DFT results

Q: What does r2SCAN meta-GGA give for a (1 0 1)-oriented surface of Mo5SiB2 (T2) (outermost layer half a plane of Si, subsurface Mo)?
A: The change in distance of the outermost Si atoms from the slab midplane on relaxation is 0.02 angstrom.